At the HSE06+D3 level, FrAlHBr3 (P21/c) shows a cell volume (24 atoms) of 757.7 Å³.
According to PET-MAD-S 1.6+D3(BJ) (machine-learned potential), the hafnium tin chloride HfSnCl8 (P2) has a cell volume (10 atoms) of 269.9 Å³.